Computed values

SrHf₄N₆ in Cmcm by r²SCAN+rVV10 -> shear modulus of elasticity 121 GPa, Young's modulus of elasticity 301 GPa
Nb₃Co₅B₂ in P4/mbm by r2SCAN -> average Nb Bader charge 1.14 e, average Co Bader charge -0.44 e, average B Bader charge -0.61 e
Fe2AlSi in P4/mmm by r2SCAN -> bulk elastic modulus 238 GPa
CaIn₂SiO₆ in Cc, -3.6% biaxial strain parallel to (001), zero out-of-plane strain by PBEsol -> calculated E_g (direct) 2.451 eV
CaTe(100) [Fm3̄m] grown on BaTe(100) [Fm3̄m] by r²SCAN+rVV10 -> work of separation (WoS) 0.341 J/m^2, shortest interatomic distance across the interface 3.53 Å, interfacial dipole shift 0.224 eV
Ba₃Rh₇Zn₂ in R3̄m by r2SCAN -> L* 80, a* (CIELAB colour) 1, yellowness (b*) 4, CIELAB chroma 4
SrCuInS₃ in P2₁/m, N(S), Wyck. 2e, frac. coords 0.56 0.25 0.84, defect's lowest-energy growth limit by r²SCAN with HSE06 band edges (remark: further charges may be stable) -> E_f(q = +1, E_F = E_VBM) 4.01 eV, E_f(q = -1, E_F = E_VBM) 3.37 eV
MnInO3 in P63/mmc by r²SCAN+U and PBEsol+U -> strongest IR peak position 305 cm-1, integrated intensity of the strongest infrared absorption band 2075 km/mol, combined IR intensity of all vibrational modes 4903 km/mol, highest polar longitudinal optical phonon frequency 677 cm-1
ScAlCO in P6₃mc, V(O) by r²SCAN with HSE06 band edges (remark: further charges may be stable) -> luminescence band width at 300 K for capture of an electron by the defect with charge +1 0.44 eV
Hf₆Ru₅Ir in Immm by r2SCAN -> average Hf Bader charge 1.60 e, average Ru Bader charge -1.52 e, average Ir Bader charge -2.04 e
NbMnRuIr(110) slab in F4̄3m, 6.5 Å thick film by PBEsol -> net magnetization 0.95 μB/atom
MgInGaTe4 in I-4, neutral In-on-Ga antisite, 35-atom cell by r2SCAN -> calculated maximum gap around the Fermi energy 1.794 eV, calculated HOMO-LUMO energy gap ΔE_HL 1.794 eV